* S [C2/c]: HSE06+D3 unit cell volume 1526 Å³, number of atoms in the cell 64